| crystal | symmetry | theory | result |
|---|---|---|---|
| SrFeIO₆ | P312, No. 149 | r²SCAN shifted to the HSE06 gap | refractive index at 589 nm (E ⊥ c) 1.92; refractive index n in the crystallographic c direction at λ = 589 nm 1.80 |
| NaCaSmBr₆ | P3̄1c, No. 163 | r²SCAN+rVV10 shifted to the HSE06 gap | refractive index at 589 nm (E ⊥ c) 1.84; refractive index n in the crystallographic c direction at λ = 589 nm 1.82 |
| Tl₂MnCl₂F₂ | I4/mmm, No. 139 | r²SCAN+U+rVV10 shifted to the HSE06 gap | refractive index at 589 nm (E ⊥ c) 2.08; refractive index n in the crystallographic c direction at λ = 589 nm 2.02 |
| LaZnInTe₃ | Cmcm, No. 63 | r²SCAN+rVV10 shifted to the HSE06 gap | refractive index n_a at 589 nm 4.03; real part of the refractive index for E ∥ b at 589 nm 3.64; refractive index n in the crystallographic c direction at λ = 589 nm 3.51 |
| NH₄(HF)₇F | P2₁/c, No. 14 | r²SCAN+rVV10 shifted to the HSE06 gap | refractive index approximately perpendicular to (001) at a wavelength of 589 nm 1.32; real part of the refractive index for E ∥ b at 589 nm 1.34; n(589 nm) at 5° from the a axis 1.34 |
| LiYPaS₄ | Imma, No. 74 | r²SCAN+rVV10 shifted to the HSE06 gap | refractive index n_a at 589 nm 2.10; real part of the refractive index for E ∥ b at 589 nm 2.47; refractive index n in the crystallographic c direction at λ = 589 nm 2.37 |
| Nb₁₂O₂₉(SeO₄) | C2, No. 5 | r²SCAN shifted to the HSE06 gap | n(589 nm) at 20° from the a axis 2.23; real part of the refractive index for E ∥ b at 589 nm 2.23; refractive index at 589 nm at 54° to the c axis 2.27 |
| SrAgSbS₃ | P2₁/m, No. 11 | r²SCAN shifted to the HSE06 gap | refractive index approximately perpendicular to (001) at a wavelength of 589 nm 3.10; n(589 nm) at 8° from the a axis 3.24; real part of the refractive index for E ∥ b at 589 nm 3.38 |
| Ca₂Ga₂Sn₂O₉ | Pbcn, No. 60 | r²SCAN shifted to the HSE06 gap | refractive index n_a at 589 nm 1.86; real part of the refractive index for E ∥ b at 589 nm 1.89; refractive index n in the crystallographic c direction at λ = 589 nm 1.87 |
| LiNbO₂F₂ | P2₁/c, No. 14 | r²SCAN shifted to the HSE06 gap | n(589 nm) at 11° from the a axis 1.84; real part of the refractive index for E ∥ b at 589 nm 1.91; refractive index at 589 nm at 23° to the c axis 2.05 |
| RbLuSiS₄ | Pnma, No. 62 | r²SCAN+rVV10 shifted to the HSE06 gap | refractive index n_a at 589 nm 2.19; real part of the refractive index for E ∥ b at 589 nm 2.22; refractive index n in the crystallographic c direction at λ = 589 nm 2.26 |
| C₃H₈N₄O₂S | P2₁/c, No. 14 | r²SCAN+rVV10 shifted to the HSE06 gap | refractive index at 589 nm at 51° to the c axis 1.63; real part of the refractive index for E ∥ b at 589 nm 1.70; n(589 nm) at 25° from the a axis 1.94 |
| Ag₇TaS₆ | Pc, No. 7 | r²SCAN shifted to the HSE06 gap | n(589 nm) at 12° from the a axis 3.03; real part of the refractive index for E ∥ b at 589 nm 3.14; refractive index at 589 nm at 25° to the c axis 3.19 |
| Fr3H2Br | P-3m1 | r²SCAN+rVV10 shifted to the HSE06 gap | refractive index at 589 nm (E ⊥ c) 1.79; refractive index n in the crystallographic c direction at λ = 589 nm 1.80 |
| Cs₂UO₂F₄ | C2/m, No. 12 | r²SCAN shifted to the HSE06 gap | refractive index at 589 nm at 34° to the c axis 1.55; real part of the refractive index for E ∥ b at 589 nm 1.57; n(589 nm) at 35° from the a axis 1.69 |
| SrTcTeO₆ | P312, No. 149 | r²SCAN shifted to the HSE06 gap | refractive index at 589 nm (E ⊥ c) 2.11; refractive index n in the crystallographic c direction at λ = 589 nm 1.88 |
| NaSrB₅O₉ | P2₁/c, No. 14 | r²SCAN shifted to the HSE06 gap | RI (λ = 589 nm, ⊥ ab plane) 1.55; real part of the refractive index for E ∥ b at 589 nm 1.60; refractive index n_a at 589 nm 1.60 |
| C₆H₁₆Cl₂GeN₈ | C2/c, No. 15 | r²SCAN+rVV10 shifted to the HSE06 gap | refractive index n for 589 nm light polarised nearly normal to the b–c plane 1.66; refractive index at 589 nm at 8° to the c axis 1.77; real part of the refractive index for E ∥ b at 589 nm 1.90 |
| Li₂YbGeOS₃ | Cm, No. 8 | r²SCAN shifted to the HSE06 gap | refractive index at 589 nm at 12° to the c axis 2.32; n(589 nm) at 52° from the a axis 2.41; real part of the refractive index for E ∥ b at 589 nm 2.49 |
| CsRb2UF6 | R3 | r²SCAN+U shifted to the HSE06 gap | refractive index at 589 nm (E ⊥ c) 1.50; refractive index n in the crystallographic c direction at λ = 589 nm 1.49 |
| NaLaSe2 | R-3m | r²SCAN+rVV10 shifted to the HSE06 gap | refractive index at 589 nm (E ⊥ c) 2.56; refractive index n in the crystallographic c direction at λ = 589 nm 2.40 |
| LuBiTe₃ | R3m, No. 160 | r²SCAN+rVV10 shifted to the HSE06 gap | refractive index at 589 nm (E ⊥ c) 4.48; refractive index n in the crystallographic c direction at λ = 589 nm 4.75 |
| Ag₅Br₂F₃ | C2/m, No. 12 | r²SCAN shifted to the HSE06 gap | refractive index at 589 nm at 20° to the c axis 2.17; n(589 nm) at 54° from the a axis 2.24; real part of the refractive index for E ∥ b at 589 nm 2.29 |
| C₁₈H₁₆N₂ | P1̄, No. 2 | r²SCAN+rVV10 shifted to the HSE06 gap | n(589 nm) at 49° from the a axis 1.57; refractive index at 589 nm in a direction 20° from the b axis 2.13; refractive index at 589 nm at 22° to the c axis 2.47 |
| C₁₀H₁₆B₂Cl₆P₂ | Cmc2₁, No. 36 | r²SCAN+rVV10 shifted to the HSE06 gap | refractive index n_a at 589 nm 1.76; real part of the refractive index for E ∥ b at 589 nm 1.74; refractive index n in the crystallographic c direction at λ = 589 nm 1.70 |
| AlTiO₃ | P1, No. 1 | r²SCAN+U shifted to the HSE06 gap | refractive index at 589 nm at 46° to the c axis 2.02; n(589 nm) at 39° from the a axis 2.24; refractive index at 589 nm in a direction 3° from the b axis 2.59 |
| BaPaTaO6 | P-31c | r²SCAN shifted to the HSE06 gap | refractive index at 589 nm (E ⊥ c) 1.98; refractive index n in the crystallographic c direction at λ = 589 nm 1.83 |
| C₈H₆Br₂O | P2₁2₁2₁, No. 19 | r²SCAN+rVV10 shifted to the HSE06 gap | refractive index n_a at 589 nm 1.72; real part of the refractive index for E ∥ b at 589 nm 1.89; refractive index n in the crystallographic c direction at λ = 589 nm 2.07 |
| C₄H₄O₅N | P1̄, No. 2 | r²SCAN+rVV10 shifted to the HSE06 gap | refractive index at 589 nm at 50° to the c axis 1.56; n(589 nm) at 37° from the a axis 1.77; refractive index at 589 nm at 41° to the c axis 1.88 |
| CaEuP₂O₇ | P1̄, No. 2 | r²SCAN shifted to the HSE06 gap | n(589 nm) at 43° from the a axis 1.66; refractive index at 589 nm in a direction 39° from the b axis 1.67; refractive index at 589 nm at 24° to the c axis 1.69 |
| ScInTe₃ | Cmc2₁, No. 36 | r²SCAN+rVV10 shifted to the HSE06 gap | refractive index n_a at 589 nm 3.96; real part of the refractive index for E ∥ b at 589 nm 3.44; refractive index n in the crystallographic c direction at λ = 589 nm 4.18 |
| CaTmCuSe₃ | Cmcm, No. 63 | r²SCAN shifted to the HSE06 gap | refractive index n_a at 589 nm 2.86; real part of the refractive index for E ∥ b at 589 nm 2.79; refractive index n in the crystallographic c direction at λ = 589 nm 2.83 |